Calculated properties

At the r2SCAN meta-GGA level, CsRb2At3 [P-3m1, No. 164] shows a volume of the unit cell of 342.8 Å³, a number of formula units Z of 1 and a volume per atom of 57.14 Å³.
According to r2SCAN meta-GGA, Hf3Ru2Ga [P4/mmm, No. 123] (remark: doubtful) has a volume of the unit cell of 103.8 Å³ and a number of formula units Z of 1.